Computed values

Q: What does HSE06 give for tin cadmium zinc telluride (SnCd$_{2}$Zn$_{3}$Te$_{6}$) [P3m1]?
A: The volume is 34 Å³/atom.